Computed values

Within r2SCAN meta-GGA, CaCu2Ga2 (space group I4/mmm) is found to have a n(Cu 3d) per atom summed over filled states of 9.7, a copper 3d band centre (filled states only, Fermi level at zero) of -3.29 eV, a n(Ga 4s) per atom summed over filled states of 1.4, a gallium 4s band centre (filled states only, Fermi level at zero) of -6.51 eV, a n(Ga 4p) per atom summed over filled states of 2.8 and a gallium 4p band centre (filled states only, Fermi level at zero) of -2.60 eV.

Within r2SCAN meta-GGA, Sm(SO4)(OH) (space group P21/c) is found to have a n(Sm 5d) per atom summed over filled states of 1.1, a band center ε_5d − E_VBM of occupied Sm states of -3.34 eV, a n(H 1s) per atom summed over filled states of 0.3, a band center ε_1s − E_VBM of occupied H states of -4.70 eV, a n(S 3p) per atom summed over filled states of 1.2 and a band center ε_3p − E_VBM of occupied S states of -6.11 eV.

Within r2SCAN+U, Cs2RbV3F12 (space group P-1) is found to have a n(F 2p) per atom summed over filled states of 5.7 and a band center ε_2p − E_VBM of occupied F states of -4.77 eV.

Li2C2O2N8·4H2O (space group P-1) was studied in r2SCAN+rVV10, where its n(H 1s) per atom summed over filled states equals 0.4 and its band center ε_1s − E_VBM of occupied H states equals -7.08 eV.

Within r2SCAN meta-GGA, Dy3BeCrS7 (space group P63) is found to have a n(Dy 5d) per atom summed over filled states of 1.8, a n(Cr 3d) per atom summed over filled states of 4.8, a band center ε_3d − E_VBM of occupied Cr states of -2.44 eV, a n(S 3p) per atom summed over filled states of 4.7 and a band center ε_3p − E_VBM of occupied S states of -2.42 eV.

Within r2SCAN+U+rVV10, Cs2MnBr4 (space group Pnma) is found to have a n(Cs 5p) per atom summed over filled states of 6.0, a band center ε_5p − E_VBM of occupied Cs states of -7.06 eV, a n(Mn 3d) per atom summed over filled states of 5.2, a band center ε_3d − E_VBM of occupied Mn states of -2.90 eV, a n(Br 4p) per atom summed over filled states of 5.7 and a band center ε_4p − E_VBM of occupied Br states of -1.54 eV.

Ta6Mo5Pd (space group Immm) was studied in r2SCAN meta-GGA, where its n(Ta 5d) per atom summed over filled states equals 3.8, its tantalum 5d band centre (filled states only, Fermi level at zero) equals -2.35 eV, its n(Mo 4d) per atom summed over filled states equals 5.4, its molybdenum 4d band centre (filled states only, Fermi level at zero) equals -2.16 eV, its n(Pd 4d) per atom summed over filled states equals 9.0 and its palladium 4d band centre (filled states only, Fermi level at zero) equals -4.29 eV.

Within r2SCAN meta-GGA, LaCu4Ga8 (space group I4/mmm) is found to have a n(La 5d) per atom summed over filled states of 2.5, a lanthanum 5d band centre (filled states only, Fermi level at zero) of -3.08 eV, a n(La 4f) per atom summed over filled states of 0.2, a lanthanum 4f band centre (filled states only, Fermi level at zero) of -1.68 eV, a n(Cu 3d) per atom summed over filled states of 9.7 and a copper 3d band centre (filled states only, Fermi level at zero) of -3.79 eV.